compound, space group, method, remark, result
RbF3, Pnnm, r2SCAN+rVV10, -, magnetic moment 0.00 μB per formula unit
Ta3B4C, "R-3m, rhombohedral", PBE, -, net moment per formula unit 0.00 μB
CoCdO3, "R-3, rhombohedral", PBEsol, another spin order may be lower, magnetic moment 0.99 μB per formula unit
Fe3N4, "Fd-3m, cubic", PBEsol, another spin order may be lower, magnetic moment 2.93 μB per formula unit